Computed values

At the DFT-r2SCAN level, tetragonal Ga3Cu4La2Si (P-4m2) shows an elastic constant C11 of 169 GPa, an elastic constant C12 of 41.1 GPa, an elastic constant C13 of 78.7 GPa, an elastic constant C33 of 134 GPa, an elastic constant C44 of 50.5 GPa and an elastic constant C66 of 35.7 GPa.

At the DFT-r2SCAN level, orthorhombic In2MgBaGe (Imm2) shows an elastic constant C44 of 22.6 GPa, an elastic constant C55 of 31.6 GPa and an elastic constant C66 of 25.2 GPa.

According to DFT-r2SCAN, rhombohedral In2Au2Mg2Ca (R-3m) has an elastic constant C11 of 131 GPa, an elastic constant C12 of 66.1 GPa, an elastic constant C13 of 33.6 GPa, an elastic constant C33 of 44.1 GPa, an elastic constant C44 of 23.6 GPa and an elastic constant C14 of -4.2 GPa.

At the DFT-r2SCAN level, orthorhombic Ga2BaO4 (Ama2) shows an elastic constant C11 of 129 GPa, an elastic constant C12 of 64.9 GPa, an elastic constant C13 of 41.9 GPa, an elastic constant C22 of 163 GPa, an elastic constant C23 of 66.4 GPa and an elastic constant C33 of 122 GPa.

According to DFT-r2SCAN, Y3Cu4Ga2 (C2/m) has an elastic constant C11 of 141 GPa, an elastic constant C12 of 66.5 GPa, an elastic constant C13 of 57.8 GPa, an elastic constant C22 of 159 GPa, an elastic constant C23 of 64.7 GPa and an elastic constant C33 of 125 GPa.

According to DFT-r2SCAN, kyawthuite (BiSbO4) (C2/c) has an elastic constant C11 of 250 GPa, an elastic constant C12 of 63.1 GPa, an elastic constant C13 of 90.2 GPa, an elastic constant C22 of 191 GPa, an elastic constant C23 of 86.1 GPa and an elastic constant C33 of 220 GPa.

At the DFT-r2SCAN level, monoclinic Ir2Ca3C (C2/c) shows an elastic constant C44 of 28.2 GPa, an elastic constant C55 of 44.6 GPa, an elastic constant C66 of 9.0 GPa, an elastic constant C15 of -47.8 GPa, an elastic constant C25 of -8.6 GPa and an elastic constant C35 of -6.7 GPa.

According to r2SCAN+rVV10, MgGaAlTe4 (I-4) has an elastic constant C16 of 0.6 GPa.

At the r2SCAN+rVV10 level, monoclinic InSb2S4Cl (C2/m) shows an elastic constant C46 of 14.7 GPa.

According to r2SCAN+rVV10, C22H30FeO4 (P-1) has an elastic constant C11 of 20.6 GPa, an elastic constant C12 of 7.7 GPa, an elastic constant C13 of 4.3 GPa, an elastic constant C22 of 20.0 GPa, an elastic constant C23 of 8.6 GPa and an elastic constant C33 of 23.2 GPa.

At the DFT-r2SCAN level, orthorhombic In3RhMg2 (Pmma) shows an elastic constant C11 of 111 GPa, an elastic constant C12 of 42.5 GPa, an elastic constant C13 of 41.4 GPa, an elastic constant C22 of 59.9 GPa, an elastic constant C23 of 68.6 GPa and an elastic constant C33 of 116 GPa.

At the DFT-r2SCAN level, CaSc2TiO6 (R3) shows an elastic constant C11 of 304 GPa, an elastic constant C12 of 148 GPa, an elastic constant C13 of 103 GPa, an elastic constant C33 of 249 GPa, an elastic constant C44 of 73.0 GPa and an elastic constant C14 of 9.7 GPa.

According to DFT-r2SCAN, tetragonal Co4Y3B4C3 (I4/mmm) has an elastic constant C11 of 299 GPa, an elastic constant C12 of 134 GPa, an elastic constant C13 of 98.0 GPa, an elastic constant C33 of 291 GPa, an elastic constant C44 of 67.5 GPa and an elastic constant C66 of 143 GPa.

According to DFT-r2SCAN, monoclinic Pt2SrAs2 (P21/c) has an elastic constant C11 of 160 GPa, an elastic constant C12 of 78.2 GPa, an elastic constant C13 of 87.5 GPa, an elastic constant C22 of 126 GPa, an elastic constant C23 of 90.5 GPa and an elastic constant C33 of 148 GPa.

At the r2SCAN+rVV10 level, orthorhombic SrBa2Te3 (Immm) shows an elastic constant C44 of 12.8 GPa, an elastic constant C55 of 36.1 GPa and an elastic constant C66 of 12.9 GPa.

At the r2SCAN+U and HSE06 level, tetragonal Fe2MnF8 (I-42m) shows an elastic constant C11 of 176 GPa, an elastic constant C12 of 112 GPa, an elastic constant C13 of 83.1 GPa, an elastic constant C33 of 114 GPa, an elastic constant C44 of 37.5 GPa and an elastic constant C66 of 35.2 GPa.